Calculated properties

We ran r2SCAN on lanthanum indium germanide (La6InGe2) in P-62m and found that its cell volume (Z = 1) is 278.8 Å³.

When C26H20O4 in P-1 is calculated with r²SCAN+rVV10, the cell volume is 468.0 Å³ and the number of atoms in the cell is 50.